Calculated properties

With DFT (r2SCAN), we obtain for NiPtCu3 [Pnma] a ΔE_hull of 57 meV/atom, a cohesive energy of the solid of 4.47 eV per atom, a density of states at the Fermi level of 0.59 per eV per atom, a band value of the electronic specific heat coefficient of 7.00 mJ/(mol K²), a density ρ of 12.18 g/cm³ and a ΔE_f with SOC of -0.064 eV per atom.
With r2SCAN+rVV10, we obtain for ZrScBa2S6 [P21/c] a ΔE_hull of 88 meV/atom, a cohesive energy of the solid of 5.38 eV per atom, a density of states at the Fermi level of 0.79 per eV per atom, a band value of the electronic specific heat coefficient of 18.6 mJ/(mol K²) and a density ρ of 4.03 g/cm³.
With DFT (r2SCAN), we obtain for Pt2Ca2Ge [Fdd2] a ΔE_hull of 10 meV/atom, a cohesive energy of the solid of 4.90 eV per atom, a density of states at the Fermi level of 0.35 per eV per atom, a band value of the electronic specific heat coefficient of 4.10 mJ/(mol K²), a density ρ of 8.45 g/cm³ and a ΔE_f with SOC of -0.997 eV per atom.
Calculations on Co4Al5Si3 [P-43m] with PBEsol+DMFT yield an electronic heat capacity coefficient of 22.91 mJ/(mol K²).